DFT results

r²SCAN gives CNSn2Ti4 (space group P-3m1, No. 164) an interband ε2 (3 eV) of 13 and an interband ε2 (5 eV) of 10. HSE gives p-type conduction in thulium niobate (space group C2/c, No. 15) a Seebeck coefficient at 900 K (doping 1e+18 per cm³) of 806 μV/K, a Seebeck coefficient at 900 K (doping 1e+19 per cm³) of 608 μV/K, a Seebeck coefficient at 900 K (doping 1e+20 per cm³) of 411 μV/K and a Seebeck coefficient at 900 K (doping 1e+21 per cm³) of 224 μV/K. r²SCAN gives the Ta-Pd-Cu compound TaPd6Cu3 (space group P21/m, No. 11) a mean Bader basin volume (Ta) of 12.7 Å³, a mean Bader basin volume (Pd) of 15.9 Å³ and a mean Bader basin volume (Cu) of 11.4 Å³. r²SCAN predicts that the Ni-In compound NiIn2 (space group Fddd, No. 70) has an electrons per atom (filled shells, Ni 3d) of 8.9, a band centre from the Fermi level (filled shells, Ni 3d) of -1.89 eV, an electrons per atom (filled shells, In 5s) of 1.2, a band centre from the Fermi level (filled shells, In 5s) of -5.50 eV, an electrons per atom (filled shells, In 5p) of 2.1 and a band centre from the Fermi level (filled shells, In 5p) of -3.85 eV. r2SCAN+rVV10 gives Cmcm YGe(010) on R-3m CdCl2(0001) a shortest distance across of 2.66 Å and an interface dipole of -1.63 eV. r2SCAN+rVV10 shifted to the HSE06 gap gives C30H18N4O6 (space group P1, No. 1) a calculated onset above band gap of 0.05 eV, an onset of direct absorption at 10 per μm of 2.87 eV, a direct absorption at 589 nm of 0.00 per μm and an efficiency of an ideal solar cell 0.5 μm thick by direct absorption of 7.5 %. HSE gives InAlCl4 (indium aluminum chloride) (space group Pnma, No. 62) an electronic permittivity of 3.07, a refractive index of 1.75, a birefringence of 0.051, a reflectance below the gap of 0.075 and an electronic polarisability of 16.5 Å³ per formula unit. HSE predicts that Fr3CoBr5 (francium cobalt bromide) (space group I4/mcm, No. 140) has a calculated least direct gap of 4.11 eV and a calculated band gap with spin-orbit coupling of 3.89 eV. r2SCAN with the coupling to phonons gives MgTi3N (space group Pm-3m) a Sommerfeld coefficient γ in r2SCAN, with any correction for spin-orbit coupling of 9.22 mJ/(mol K²). r2SCAN+rVV10 predicts that C18H20Br2N4O6 (space group P-1, No. 2) has an electrons per atom (filled shells, N 2p) of 3.7, a band centre from the valence band top (filled shells, N 2p) of -4.97 eV, an electrons per atom (filled shells, Br 4p) of 5.0 and a band centre from the valence band top (filled shells, Br 4p) of -2.26 eV. r2SCAN+U+rVV10 predicts that LiVCl4 (space group P-1) (at 300 K) has a cubic forces at classical thermal displacements percent of harmonic of 21, a four phonon percent of heat carrying phonons scattering of 9 and a tunnelling percent of conductivity of 6. r2SCAN+SOC gives the point defect Pd(Al) (site 2 of 2) in D022 titanium trialuminide (space group I4/mmm, No. 139) (1 in 27) a density of states within about 0.4 eV of the Fermi level of 0.505 states/eV per atom. HSE predicts that alpha-lead orthovanadate has an electronic permittivity of 4.74, a refractive index of 2.18, a birefringence of 0.158, a reflectance below the gap of 0.137 and an electronic polarisability of 26.3 Å³ per formula unit. PET-MAD-S 1.6 (machine-learned potential) predicts that Ba substituting for K in KInH (space group R-3m) (1 in 8) has a substitution energy of -0.64 eV. r²SCAN gives Hf3Ti3CoTe2 (space group P-62m) a plasma frequency of 3.03 eV, a rms Fermi velocity of 3.26 ×10⁵ m/s, a resistivity times mean free path of 17.6 ×10⁻¹⁶ Ω m², a lowest plasma frequency of 1.34 eV, a highest plasma frequency of 4.89 eV and a resistivity times mean free path along best axis of 6.78 ×10⁻¹⁶ Ω m². r²SCAN gives the (10-10) surface of wurtzite BeO (space group P63mc) (ending in BeO over BeO) an outer atoms move out from slab middle (Be) of -0.26 Å and an outer atoms move out from slab middle (O) of -0.04 Å.